Computed values

According to r2SCAN meta-GGA, a self-trapped hole polaron in wurtsalt ZnZrN2 (space group P3m1) (remark: no self-trapped carrier was found) has a polaron stabilization energy of 0.00 eV.
At the r2SCAN meta-GGA level, ZrPd8Cu2 (space group C2/m) shows an interband part of Im ε(ω) at a photon energy of 3 eV of 15 and an interband part of Im ε(ω) at a photon energy of 5 eV of 6.6.
At the r2SCAN meta-GGA level, the (0 0 1) facet of nickel boride Ni5B3 (space group Cmcm) (without spin polarization) shows a WF of 5.22 eV.
According to DFT (PBEsol), the scandium sodium fluoride ScNaF4 (space group P4/mmm) has a CBM effective mass of 2.98 m₀.
At the r2SCAN meta-GGA level, BaCa3Pt intermetallic (space group Pm-3m) shows an interband part of Im ε(ω) at a photon energy of 0.5 eV of 27, an interband part of Im ε(ω) at a photon energy of 0.75 eV of 23, an interband part of Im ε(ω) at a photon energy of 1 eV of 18, an interband part of Im ε(ω) at a photon energy of 1.25 eV of 18, an interband part of Im ε(ω) at a photon energy of 1.5 eV of 20 and an interband part of Im ε(ω) at a photon energy of 2 eV of 9.6.
According to r2SCAN with HSE06 band edges, substitutional Sm on the In site in In2(CN2)3 (space group R-3c) (μi fixed by the host's decomposition phases) has an E_form at the VBM (q = 0) of 0.52 eV.
At the r2SCAN meta-GGA level, LiGd2Ru intermetallic (space group Fm-3m) shows a 5d-projected local density of states at the Fermi level per eV per gadolinium atom of 0.57, a 4f-projected local density of states at the Fermi level per eV per gadolinium atom of 0.011 and a 4d-projected local density of states at the Fermi level per eV per ruthenium atom of 0.32.
According to r2SCAN+rVV10, the silver magnesium gallium selenide AgMgGaSe3 (space group Cm) has a ΔE_hull of 37 meV atom⁻¹, a cohesive energy (E_coh) of 3.48 eV/atom and a crystallographic density Dx of 4.84 g/cc.
According to r2SCAN meta-GGA, the cadmium mercury zinc telluride CdHg3Zn4Te8 (space group P3m1) has a softest optical mode frequency at q = 0 (negative if unstable) of 14.15 1/cm.
According to DFT-LDA, the indium gallium aluminum arsenide InGa3Al3As7 (space group R3m) has a ΔHf of -0.37 eV/atom.
According to r2SCAN+rVV10, a film of Cu2GeTe3(010) on tetragonal GeO2(110), coincidence cell 2 has a minimum interfacial distance of 2.11 Å and an interfacial dipole energy of -1.15 eV.
At the r2SCAN+rVV10 level, Ge3SbTe6 (space group P21/m) shows a mean atomic volume of 29.7 Å³/atom.
At the HSE06 hybrid DFT level, Co2Ni3Pt5Cu6 intermetallic (space group P1) shows a net magnetic moment μ of 0.52 μ_B/atom.
According to B3LYP, the yttrium indium nitride Y5InN6 (space group P2/m) has a maximum zone-centre phonon frequency ω_max of the modelled cell of 581.3 1/cm.
At the r2SCAN+rVV10 level, C7H3AsF8N4S3 (space group P-1) shows a ΔHf of -0.68 eV/atom.
At the r2SCAN meta-GGA level, the barium strontium calcium oxide Ba3Sr2CaO6 (space group C2/m) shows a modulus of elasticity in shear of 46.9 GPa, an elastic modulus of 119 GPa, a Poisson coefficient of 0.27, a crystallographic density Dx of 5.40 g/cc, a bulk modulus of 84.7 GPa and a universal anisotropy factor AU of 0.04.